{"compound": "CrNi6Au", "space_group": "P4/mmm", "method": "r²SCAN", "energy above hull [meV/atom]": 108, "cohesive energy [eV/atom]": 4.28, "states at Fermi level [per eV per atom]": 0.92, "unenhanced Sommerfeld coefficient [mJ/(mol K²)]": 17.28, "density [g/cm³]": 10.72, "formation energy with spin-orbit coupling [eV/atom]": 0.061}
{"compound": "SrPd4CuSb2", "space_group": "R-3m", "method": "r²SCAN", "energy above hull [meV/atom]": 98, "cohesive energy [eV/atom]": 3.92, "states at Fermi level [per eV per atom]": 0.54, "unenhanced Sommerfeld coefficient [mJ/(mol K²)]": 10.16, "density [g/cm³]": 8.62, "formation energy with spin-orbit coupling [eV/atom]": -0.513}
{"compound": "CrSi4P4", "space_group": "P1", "method": "r²SCAN", "energy above hull [meV/atom]": 36, "cohesive energy [eV/atom]": 4.18, "states at Fermi level [per eV per atom]": 0.21, "unenhanced Sommerfeld coefficient [mJ/(mol K²)]": 4.50, "density [g/cm³]": 3.11}
{"compound": "Mg3TiAu4", "space_group": "Pmmm", "method": "r²SCAN", "energy above hull [meV/atom]": 15, "cohesive energy [eV/atom]": 3.50, "states at Fermi level [per eV per atom]": 0.38, "unenhanced Sommerfeld coefficient [mJ/(mol K²)]": 7.28, "density [g/cm³]": 10.86, "formation energy with spin-orbit coupling [eV/atom]": -0.578}
{"compound": "Ca3Rh7Ga2", "space_group": "R-3m", "method": "r²SCAN", "energy above hull [meV/atom]": 0.0, "cohesive energy [eV/atom]": 4.75, "states at Fermi level [per eV per atom]": 0.37, "unenhanced Sommerfeld coefficient [mJ/(mol K²)]": 10.4, "density [g/cm³]": 7.87}
{"compound": "MnAu7", "space_group": "Fm-3m", "method": "r²SCAN", "energy above hull [meV/atom]": 43, "cohesive energy [eV/atom]": 3.48, "states at Fermi level [per eV per atom]": 0.36, "unenhanced Sommerfeld coefficient [mJ/(mol K²)]": 6.88, "density [g/cm³]": 17.13, "formation energy with spin-orbit coupling [eV/atom]": -0.087}
{"compound": "Ba2Au3P", "space_group": "Pmm2", "method": "r²SCAN", "energy above hull [meV/atom]": 50, "cohesive energy [eV/atom]": 3.83, "states at Fermi level [per eV per atom]": 0.35, "unenhanced Sommerfeld coefficient [mJ/(mol K²)]": 5.04, "density [g/cm³]": 9.10, "formation energy with spin-orbit coupling [eV/atom]": -0.879}
{"compound": "Zr3Cu4Si6", "space_group": "I4/mmm", "method": "r²SCAN", "energy above hull [meV/atom]": 0.0, "cohesive energy [eV/atom]": 5.20, "states at Fermi level [per eV per atom]": 0.21, "unenhanced Sommerfeld coefficient [mJ/(mol K²)]": 6.4, "density [g/cm³]": 5.95}
{"compound": "Sr2AgSi", "space_group": "R3m", "method": "r2SCAN+rVV10", "energy above hull [meV/atom]": 92, "cohesive energy [eV/atom]": 3.30, "states at Fermi level [per eV per atom]": 0.41, "unenhanced Sommerfeld coefficient [mJ/(mol K²)]": 3.88, "density [g/cm³]": 3.76}
{"compound": "MgNbRu2", "space_group": "Fm-3m", "method": "r²SCAN", "energy above hull [meV/atom]": 9, "cohesive energy [eV/atom]": 5.49, "states at Fermi level [per eV per atom]": 0.68, "unenhanced Sommerfeld coefficient [mJ/(mol K²)]": 6.44, "density [g/cm³]": 8.78}
{"compound": "Co2FeSi", "space_group": "P4/mmm", "method": "r²SCAN", "energy above hull [meV/atom]": 114, "cohesive energy [eV/atom]": 5.00, "states at Fermi level [per eV per atom]": 0.39, "unenhanced Sommerfeld coefficient [mJ/(mol K²)]": 3.68, "density [g/cm³]": 7.62}
{"compound": "Pd2InTe3", "space_group": "P-3m1", "method": "r2SCAN+rVV10", "energy above hull [meV/atom]": 8, "cohesive energy [eV/atom]": 3.59, "states at Fermi level [per eV per atom]": 0.39, "unenhanced Sommerfeld coefficient [mJ/(mol K²)]": 5.46, "density [g/cm³]": 8.02, "formation energy with spin-orbit coupling [eV/atom]": -0.404}
{"compound": "ScPt2Ga", "space_group": "P63/mmc", "method": "r²SCAN", "energy above hull [meV/atom]": 7, "cohesive energy [eV/atom]": 5.66, "states at Fermi level [per eV per atom]": 0.59, "unenhanced Sommerfeld coefficient [mJ/(mol K²)]": 5.52, "density [g/cm³]": 12.29, "formation energy with spin-orbit coupling [eV/atom]": -1.082}
{"compound": "SrMgIn2", "space_group": "P4/mmm", "method": "r²SCAN", "energy above hull [meV/atom]": 91, "cohesive energy [eV/atom]": 2.46, "states at Fermi level [per eV per atom]": 0.31, "unenhanced Sommerfeld coefficient [mJ/(mol K²)]": 2.96, "density [g/cm³]": 5.18}
{"compound": "Sr2SnAs2", "space_group": "P4/mbm", "method": "r2SCAN+rVV10", "energy above hull [meV/atom]": 133, "cohesive energy [eV/atom]": 3.64, "states at Fermi level [per eV per atom]": 0.43, "unenhanced Sommerfeld coefficient [mJ/(mol K²)]": 5.10, "density [g/cm³]": 5.37, "formation energy with spin-orbit coupling [eV/atom]": -0.947}
{"compound": "Pd5TlSb", "space_group": "P4/mmm", "method": "r²SCAN", "energy above hull [meV/atom]": 0.0, "cohesive energy [eV/atom]": 3.96, "states at Fermi level [per eV per atom]": 0.17, "unenhanced Sommerfeld coefficient [mJ/(mol K²)]": 2.87, "density [g/cm³]": 11.55, "formation energy with spin-orbit coupling [eV/atom]": -0.363}
{"compound": "PdAg3", "space_group": "Pm-3m", "method": "r²SCAN", "energy above hull [meV/atom]": 0.0, "cohesive energy [eV/atom]": 3.25, "states at Fermi level [per eV per atom]": 0.29, "unenhanced Sommerfeld coefficient [mJ/(mol K²)]": 2.68, "density [g/cm³]": 10.76}
{"compound": "Cu2NiGaS4", "space_group": "I-42m", "method": "r²SCAN", "energy above hull [meV/atom]": 27, "cohesive energy [eV/atom]": 3.92, "states at Fermi level [per eV per atom]": 0.37, "unenhanced Sommerfeld coefficient [mJ/(mol K²)]": 6.96, "density [g/cm³]": 4.46}
{"compound": "Mn3OF5", "space_group": "Cmmm", "method": "r2SCAN+U", "energy above hull [meV/atom]": 27, "states at Fermi level [per eV per atom]": 0.06, "unenhanced Sommerfeld coefficient [mJ/(mol K²)]": 1.17, "density [g/cm³]": 4.11}
{"compound": "Ca2ZrPt7P3", "space_group": "I-4m2", "method": "r²SCAN", "energy above hull [meV/atom]": 0.0, "cohesive energy [eV/atom]": 5.72, "states at Fermi level [per eV per atom]": 0.33, "unenhanced Sommerfeld coefficient [mJ/(mol K²)]": 10.0, "density [g/cm³]": 12.06, "formation energy with spin-orbit coupling [eV/atom]": -1.088}
{"compound": "CaMg5Pt2", "space_group": "Immm", "method": "r²SCAN", "energy above hull [meV/atom]": 46, "cohesive energy [eV/atom]": 3.35, "states at Fermi level [per eV per atom]": 0.47, "unenhanced Sommerfeld coefficient [mJ/(mol K²)]": 8.96, "density [g/cm³]": 5.30, "formation energy with spin-orbit coupling [eV/atom]": -0.586}
{"compound": "RbLiUSe3", "space_group": "P21/m", "method": "r2SCAN+rVV10", "energy above hull [meV/atom]": 24, "cohesive energy [eV/atom]": 4.31, "states at Fermi level [per eV per atom]": 0.43, "unenhanced Sommerfeld coefficient [mJ/(mol K²)]": 6.12, "density [g/cm³]": 5.29, "formation energy with spin-orbit coupling [eV/atom]": -1.548}
{"compound": "Sr3IrZn2", "space_group": "Pnma", "method": "r²SCAN", "energy above hull [meV/atom]": 0.0, "cohesive energy [eV/atom]": 2.88, "states at Fermi level [per eV per atom]": 0.60, "unenhanced Sommerfeld coefficient [mJ/(mol K²)]": 8.52, "density [g/cm³]": 5.39, "formation energy with spin-orbit coupling [eV/atom]": -0.298}
{"compound": "Y3Rh7P2", "space_group": "Cmmm", "method": "r²SCAN", "energy above hull [meV/atom]": 0.0, "cohesive energy [eV/atom]": 5.80, "states at Fermi level [per eV per atom]": 0.53, "unenhanced Sommerfeld coefficient [mJ/(mol K²)]": 14.9, "density [g/cm³]": 8.64}
{"compound": "Sc8FeGa3", "space_group": "P63mc", "method": "r²SCAN", "energy above hull [meV/atom]": 6, "cohesive energy [eV/atom]": 4.21, "states at Fermi level [per eV per atom]": 0.67, "unenhanced Sommerfeld coefficient [mJ/(mol K²)]": 18.8, "density [g/cm³]": 4.28}
{"compound": "FeRh5Al4", "space_group": "P4/mmm", "method": "r²SCAN", "energy above hull [meV/atom]": 10, "cohesive energy [eV/atom]": 5.61, "states at Fermi level [per eV per atom]": 0.27, "unenhanced Sommerfeld coefficient [mJ/(mol K²)]": 6.3, "density [g/cm³]": 8.51}
{"compound": "Y2Ni6B", "space_group": "Fm-3m", "method": "r²SCAN", "energy above hull [meV/atom]": 80, "cohesive energy [eV/atom]": 5.06, "states at Fermi level [per eV per atom]": 0.29, "unenhanced Sommerfeld coefficient [mJ/(mol K²)]": 6.21, "density [g/cm³]": 7.65}
{"compound": "Ni9InGa2", "space_group": "P4/mmm", "method": "r²SCAN", "energy above hull [meV/atom]": 28, "cohesive energy [eV/atom]": 4.36, "states at Fermi level [per eV per atom]": 0.57, "unenhanced Sommerfeld coefficient [mJ/(mol K²)]": 16.1, "density [g/cm³]": 9.33}
{"compound": "Sc4CN", "space_group": "P2/m", "method": "r²SCAN", "energy above hull [meV/atom]": 31, "cohesive energy [eV/atom]": 5.74, "states at Fermi level [per eV per atom]": 0.63, "unenhanced Sommerfeld coefficient [mJ/(mol K²)]": 8.88, "density [g/cm³]": 3.36}
{"compound": "Y6Rh2AuTe3", "space_group": "C2/m", "method": "r2SCAN+rVV10", "energy above hull [meV/atom]": 81, "cohesive energy [eV/atom]": 5.26, "states at Fermi level [per eV per atom]": 0.48, "unenhanced Sommerfeld coefficient [mJ/(mol K²)]": 13.4, "density [g/cm³]": 6.84, "formation energy with spin-orbit coupling [eV/atom]": -1.172}
{"compound": "ScRu2Sn", "space_group": "P4/mmm", "method": "r²SCAN", "energy above hull [meV/atom]": 0.0, "cohesive energy [eV/atom]": 5.51, "states at Fermi level [per eV per atom]": 0.43, "unenhanced Sommerfeld coefficient [mJ/(mol K²)]": 4.04, "density [g/cm³]": 9.39, "formation energy with spin-orbit coupling [eV/atom]": -0.538}
{"compound": "Ba3Ag3Al8", "space_group": "Immm", "method": "r²SCAN", "energy above hull [meV/atom]": 79, "cohesive energy [eV/atom]": 3.32, "states at Fermi level [per eV per atom]": 0.29, "unenhanced Sommerfeld coefficient [mJ/(mol K²)]": 9.5, "density [g/cm³]": 4.58}